Task: estimate the GGA-PBEsol result for NaAg2NbTe4 [I-42m].
Answer: unit cell volume 526.2 Å³ and number of formula units Z 2

Task: estimate the r2SCAN+U result for Ba3Ti2Tc2O11 [Pm].
Answer: unit cell volume (18 atoms) 226.4 Å³

Task: estimate the MACE-MPA-0 (machine-learned potential) result for TaTi2Mo5 [P4_2/mmc].
Answer: unit cell volume 258.1 Å³ and number of formula units Z 2

Task: estimate the r²SCAN result for Zr5MoCu2 [I4/mmm].
Answer: unit cell volume 302.2 Å³, number of formula units Z 2 and volume per atom 18.89 Å³

Q: What does r²SCAN give for ScCuAgZn [F-43m]?
A: The unit cell volume is 255.5 Å³ and the number of atoms in the cell is 16.

Task: estimate the PET-OMAD-S (machine-learned potential) result for Ga7N6As [R3m].
Answer: unit cell volume (hexagonal axes, 42 atoms) 529.9 Å³

Task: estimate the GGA-PBEsol result for Sr2PbNbO6 [Fm-3m].
Answer: unit cell volume 594.9 Å³, number of atoms in the cell 40 and volume per atom 14.87 Å³

Q: What does r2SCAN+rVV10 give for Ni2AuSn2 [P3m1]?
A: The unit cell volume is 83.39 Å³ and the number of formula units Z is 1.

Task: estimate the GGA-PBEsol result for MgAu2AgAl2 [P-3m1].
Answer: unit cell volume (6 atoms) 99.37 Å³ and volume per atom 16.56 Å³

Task: estimate the rVV10 result for ordered Sn0.75Si0.25 [P3m1].
Answer: unit cell volume 129.7 Å³, number of atoms in the cell 4 and volume per atom 32.43 Å³

Task: estimate the MACE-MPA-0 (machine-learned potential) result for Sr2Ca2SiGe [Imma].
Answer: unit cell volume 751.5 Å³, number of formula units Z 4 and volume per atom 31.31 Å³

Q: What does PET-OMAD-S+D3(BJ) (machine-learned potential) give for HfGe3O8 [Cmmm]?
A: The unit cell volume is 241.2 Å³, the number of atoms in the cell is 24 and the volume per atom is 10.05 Å³.

Q: What does GGA-PBEsol give for IrPtSi [F-43m]?
A: The unit cell volume (Z = 4) is 178.0 Å³ and the volume per atom is 14.83 Å³.

Q: What does SevenNet-0 (machine-learned potential) give for LuNbSe4 [C2/c]?
A: The unit cell volume is 586.1 Å³, the number of atoms in the cell is 24 and the volume per atom is 24.42 Å³.

Task: estimate the vdW-DF3-opt2 result for RuB2-type OsB2.
Answer: unit cell volume (6 atoms) 55.02 Å³ and volume per atom 9.170 Å³

Q: What does r²SCAN give for Sc3Ir2Pt [P4/mmm]?
A: The unit cell volume (Z = 1) is 101.6 Å³ and the volume per atom is 16.94 Å³.

Task: estimate the HSE result for Cs2SH2Br4 [I4/mmm].
Answer: unit cell volume 607.8 Å³ and number of atoms in the cell 18

Task: estimate the PET-MAD-S 1.6+D3(BJ) (machine-learned potential) result for Ba3Sn2TiO9 [P4/mmm].
Answer: unit cell volume 203.2 Å³ and number of formula units Z 1

Q: What does r²SCAN give for Pb4CdTe5 [I4/mmm]?
A: The unit cell volume is 673.1 Å³, the number of formula units Z is 2 and the volume per atom is 33.66 Å³.

Q: What does MACE-MPA-0 (machine-learned potential) give for LaNdO3 [P3m1]?
A: The unit cell volume (5 atoms) is 80.36 Å³.

Q: What does r²SCAN give for Pr2AgAu [P2_1/m]?
A: The unit cell volume is 215.8 Å³ and the number of atoms in the cell is 8.

Q: What does SevenNet-0 (machine-learned potential) give for ordered Cd0.75Hg0.25S0.5Se0.5 [R3m]?
A: The unit cell volume (hexagonal axes) is 680.2 Å³ and the number of atoms in the cell is 24.

Task: estimate the rev-vdW-DF2 result for W2Mo2SeTe7 [Cm].
Answer: unit cell volume 595.9 Å³ and number of atoms in the cell 24

Q: What does r²SCAN give for TaCoNi2 [Amm2]?
A: The unit cell volume (Z = 4) is 189.6 Å³.

Q: What does rev-vdW-DF2 give for rocksalt CdO?
A: The unit cell volume (8 atoms) is 105.3 Å³.

Task: estimate the r²SCAN result for TiFe14Ge [Cmmm].
Answer: unit cell volume 385.0 Å³, number of atoms in the cell 32 and volume per atom 12.03 Å³

Q: What does r²SCAN give for YCuTe2 [P2/m]?
A: The unit cell volume is 224.4 Å³ and the number of formula units Z is 2.

Q: What does MACE-MPA-0 (machine-learned potential) give for Cs2Li2TiTe4 [C222]?
A: The unit cell volume (Z = 2) is 692.8 Å³ and the volume per atom is 38.49 Å³.

Q: What does r²SCAN give for Zr3Rh2AuAl3 [P-62m]?
A: The unit cell volume is 158.9 Å³, the number of formula units Z is 1 and the volume per atom is 17.66 Å³.

Task: estimate the OFR2 result for Ti3Rh [Pm-3n].
Answer: unit cell volume (8 atoms) 123.3 Å³

Q: What does GGA-PBEsol give for GaScO3 [R3c]?
A: The unit cell volume (hexagonal axes, Z = 6) is 318.6 Å³.

Task: estimate the GGA-PBEsol result for Pt3PdSi4 [Pm].
Answer: unit cell volume 118.5 Å³ and number of formula units Z 1